r2SCAN run on ScPb2NbO6 (No. 25), -4.5% biaxial strain in the (010) plane finished: hole effective mass (harmonic mean over directions) = 0.504 m0
GW (G0W0@PBE) run on rock-salt LiCl (No. 225) finished: calculated Eg (direct) = 9.182 eV; vs observed: band gap = 9.4 eV (rock salt, mostly low-temperature values)